Calculated properties

When FeIr3 in Pm-3m, no. 221 (uniaxially strained by -1.6% along [001]) is calculated with DFT (PBEsol), the N(E) within ~0.4 eV of EF is 1.101 states/eV per atom, the largest single-site spin moment (m_max) is 2.232 μ_B, the E_MAE (easy axis > 0) is -1.310 meV per atom, the Ku is -15.77 MJ/m³, the orbital moment m_orb of the most strongly magnetic element is 0.098 μ_B and the ΔE vs. the undeformed cell is 4.256 meV per atom. We ran hybrid DFT (HSE06) on a neutral Al-on-Sc antisite in Sc2Zn3Al in P63/mmc (36-atom cell) and found that its N(E) within ~0.4 eV of EF is 0.527 states/eV per atom. When Hf substituting for Sc in rock-salt ScN in Fm-3m (6.25% Hf) is calculated with DFT (r2SCAN), the N(E) within ~0.4 eV of EF is 0.073 states/eV per atom. When GdLuCo2Si2 in Imma is calculated with DFT (PBEsol), the N(E) within ~0.4 eV of EF is 0.786 states/eV per atom, the spin polarisation of the electronic states near the Fermi level is 8.84 %, the G_Hill is 59.34 GPa, the modulus of elasticity (Hill average) is 149.7 GPa, the highest Γ-point phonon frequency of the simulation cell is 373.3 cm^-1 and the largest single-site spin moment (m_max) is 7.074 μ_B. When HfTiPd2Ni2Al2 in Pmn21 (2 + 2 superlattice) is calculated with TM, the N(E) within ~0.4 eV of EF is 0.673 states/eV per atom. When SnGe2Si4 in P1 is calculated with hybrid DFT (HSE06), the N(E) within ~0.4 eV of EF is 0.045 states/eV per atom. When Ga_Si (next to 3 Mo and 3 Ti) in Ti5MoC4Si2 in P3m1, no. 156 (1 out of 8) is calculated with DFT (PBEsol), the N(E) within ~0.4 eV of EF is 0.314 states/eV per atom. We ran DFT (PBEsol) on Va_Rh^{×} in RhZnSb in F-43m, no. 216 (24-site supercell) and found that its N(E) within ~0.4 eV of EF is 0.550 states/eV per atom. When Va_Ti^{×} (site 3 of 3) in Ti4VO8 in C2/m, no. 12 (26-site supercell) is calculated with BLYP, the N(E) within ~0.4 eV of EF is 0.340 states/eV per atom, the spin polarisation of the electronic states near the Fermi level is 6.37 %, the total magnetization of the cell is 1.573 μ_B and the largest single-site spin moment (m_max) is 1.278 μ_B. When Fe_Co (site 2 of 2) in Co4Pt5Cu in P4/mmm, no. 123 (dopant: Fe, 25%) is calculated with WC, the N(E) within ~0.4 eV of EF is 1.007 states/eV per atom, the spin polarisation of the electronic states near the Fermi level is -47.39 %, the total magnetization of the cell is 10.3 μ_B and the largest single-site spin moment (m_max) is 2.945 μ_B. We ran hybrid DFT (HSE06) on a neutral Sr vacancy (8-fold site) in Sr8In2P in P-1 (33-atom cell) and found that its N(E) within ~0.4 eV of EF is 0.676 states/eV per atom. When Ni3Fe3Cu2 in Cmmm, no. 65 is calculated with DFT (PBEsol), the N(E) within ~0.4 eV of EF is 0.876 states/eV per atom, the spin polarisation of the electronic states near the Fermi level is -52.75 %, the G_Hill is 82.61 GPa, the modulus of elasticity (Hill average) is 217.6 GPa, the highest Γ-point phonon frequency of the simulation cell is 288.3 cm^-1 and the largest single-site spin moment (m_max) is 2.769 μ_B.